[r2SCAN] Na2(H6TeO6)(SO4) (Cc): average Na Bader charge = 0.90 e, average H Bader charge = 0.65 e, average Te Bader charge = 3.49 e, average S Bader charge = 4.07 e, average O Bader charge = -1.33 e
[r2SCAN] CuPd3Se6 (R3): average Cu Bader charge = 0.54 e, average Pd Bader charge = 0.29 e, average Se Bader charge = -0.23 e
[r2SCAN] Sc3TiFe8 (R3m): average Sc Bader charge = 1.43 e, average Ti Bader charge = 1.16 e, average Fe Bader charge = -0.68 e
[r2SCAN] Ti2TeSe (P21/c): average Ti Bader charge = 1.26 e, average Te Bader charge = -1.16 e, average Se Bader charge = -1.36 e
[r2SCAN] IrO₆Rb₂Sr₂ (#12): average Rb Bader charge = 0.85 e, average Sr Bader charge = 1.59 e, average Ir Bader charge = 2.21 e, average O Bader charge = -1.18 e
[r2SCAN] Al₄Ca₃Cu (#59): average Ca Bader charge = 1.34 e, average Cu Bader charge = -1.95 e, average Al Bader charge = -0.52 e
[r2SCAN+rVV10] BNO₁₀Pb₆ (#59): average Pb Bader charge = 1.32 e, average B Bader charge = 2.40 e, average N Bader charge = 0.86 e, average O Bader charge = -1.12 e
[r2SCAN] AgCu₂MgSc₄ (#166): average Sc Bader charge = 1.40 e, average Mg Bader charge = 0.99 e, average Cu Bader charge = -2.39 e, average Ag Bader charge = -1.80 e
[r2SCAN] GaGe₂Ta₅ (#140): average Ta Bader charge = 0.69 e, average Ga Bader charge = -0.96 e, average Ge Bader charge = -1.24 e
[r2SCAN] NaSe₄Ti (#14): average Na Bader charge = 0.88 e, average Ti Bader charge = 1.67 e, average Se Bader charge = -0.64 e
[r2SCAN] CaGa₁₂Ir₆ (#166): average Ca Bader charge = 1.47 e, average Ir Bader charge = -1.22 e, average Ga Bader charge = 0.49 e
[r2SCAN] Hf₆O₁₃Rb₂ (#12): average Rb Bader charge = 0.87 e, average Hf Bader charge = 2.68 e, average O Bader charge = -1.37 e
[r2SCAN+rVV10] AtBr₇Nb₃ (#156): average Nb Bader charge = 1.36 e, average At Bader charge = -0.16 e, average Br Bader charge = -0.56 e
[r2SCAN] BaMg₂Sn₂Zn₂ (#166): average Ba Bader charge = 1.22 e, average Mg Bader charge = 1.52 e, average Zn Bader charge = -0.64 e, average Sn Bader charge = -1.49 e
[r2SCAN] As₂CoIrSr (#119): average Sr Bader charge = 1.44 e, average Co Bader charge = 0.25 e, average Ir Bader charge = -0.71 e, average As Bader charge = -0.49 e
[r2SCAN] ScHfW4 (F-43m): average Sc Bader charge = 1.58 e, average Hf Bader charge = 1.46 e, average W Bader charge = -0.76 e
[r2SCAN+U] Mg₁₄O₁₆TiV (#123): average Mg Bader charge = 1.74 e, average Ti Bader charge = 1.51 e, average V Bader charge = 1.45 e, average O Bader charge = -1.71 e
[r2SCAN+U] Fr2LiMnO4 (Cmc21): average Fr Bader charge = 0.87 e, average Li Bader charge = 0.90 e, average Mn Bader charge = 1.94 e, average O Bader charge = -1.14 e
[r2SCAN] Ca₂KN₄Re (#31): average K Bader charge = 0.79 e, average Ca Bader charge = 1.52 e, average Re Bader charge = 2.26 e, average N Bader charge = -1.52 e
[r2SCAN] La4IrCu (P21/m): average La Bader charge = 0.92 e, average Ir Bader charge = -2.18 e, average Cu Bader charge = -1.51 e
[r2SCAN+rVV10] Cl₅Cs₂HgRb (#36): average Cs Bader charge = 0.86 e, average Rb Bader charge = 0.86 e, average Hg Bader charge = 0.91 e, average Cl Bader charge = -0.70 e
[r2SCAN+rVV10] Cs4La6OsBr13 (P-1): average Cs Bader charge = 0.86 e, average La Bader charge = 1.57 e, average Os Bader charge = -2.66 e, average Br Bader charge = -0.79 e
[r2SCAN] Hf2Ni2Si3 (Cmcm): average Hf Bader charge = 1.61 e, average Ni Bader charge = -0.61 e, average Si Bader charge = -0.66 e
[r2SCAN] MnMoN₂ (#194): average Mn Bader charge = 1.40 e, average Mo Bader charge = 1.68 e, average N Bader charge = -1.54 e